DFT results

- Fe3Al2B2 in Cmmm, (100) surface, 7.2 Å film: HSE12 net magnetic moment μ 0.85 μ_B/atom
- CuGeSbTe in R3m, no. 160: r2SCAN+rVV10 mass density 5.98 g/cm^3, energy relative to competing phases 41 meV per atom, cohesive energy E<sub>c</sub> 3.39 eV per atom, N(E<sub>F</sub>) 0.17 per eV per atom
- CaNi in R-3m, no. 166: r2SCAN+rVV10 exfoliation energy 55.8 meV/Å², exfoliation energy 185 meV per atom, N(E<sub>F</sub>) of the monolayer 0.66 per eV per atom, single-layer work function Φ 3.02 eV, single-layer total magnetization 0.36 μB per formula unit
- Rb<sub>2</sub>AgVS<sub>4</sub> in Fddd, no. 70: BEEF-vdW formation energy -1.01 eV per atom